rock-salt PbSe (Fm-3m) was studied in r²SCAN, where its unit cell volume equals 234.9 Å³ and its number of formula units Z equals 4. Within r²SCAN, trigonal BaMg2P2 (P-3m1) is found to have a unit cell volume of 125.2 Å³ and a number of atoms in the cell of 5. tetragonal CaZn3Al4 (P4/mmm) was studied in r²SCAN, where its cell volume (Z = 1) equals 147.1 Å³. Within HSE06+D3, SbBr3 (Pnma) is found to have a cell volume V (Z = 4) of 512.2 Å³. Within r²SCAN, L12 Pd3Sn (Pm-3m) is found to have a unit cell volume of 64.20 Å³, a number of atoms in the cell of 4 and a volume per atom of 16.05 Å³. Within r²SCAN, orthorhombic ZnSi2O5 (Cmcm) is found to have a conventional cell volume (Z = 4) of 306.5 Å³ and a volume per atom of 9.578 Å³. Within PET-OMat-S (machine-learned potential), tetragonal CuO (P4_2/mnm) is found to have a cell volume of 97.23 Å³ and a number of formula units Z of 4. tetragonal AlGaSb2 (P-4m2) was studied in SCAN, where its cell volume equals 115.0 Å³ and its number of formula units Z equals 1. orthorhombic TaNi3 (Pmmn) was studied in EAM (force field), where its cell volume (8 atoms) equals 95.46 Å³. Within PET-MAD-S 1.6 (machine-learned potential), tetragonal GeAs2S2Te2 (I-4m2) is found to have a unit cell volume of 345.4 Å³ and a number of formula units Z of 2. trigonal SiC (P3m1) was studied in vdW-DF-cx, where its unit cell volume (6 atoms) equals 64.26 Å³ and its volume per atom equals 10.71 Å³. rhombohedral ScInTe2 (R3m) was studied in r²SCAN+rVV10, where its cell volume (hexagonal axes, 12 atoms) equals 364.3 Å³. trigonal Nb3W2Mo4 (P-3m1) was studied in r²SCAN, where its cell volume V (Z = 1) equals 147.2 Å³. hexagonal Ni6BP2 (P-62m) was studied in r²SCAN, where its cell volume (9 atoms) equals 89.82 Å³. Within MACE-MPA-0 (machine-learned potential), tetragonal Ta3W2Ru5 (P4/mmm) is found to have a unit cell volume (10 atoms) of 156.0 Å³. Within r²SCAN, tetragonal AlInO2 (I4mm) is found to have a volume of the unit cell of 120.0 Å³ and a number of atoms in the cell of 8.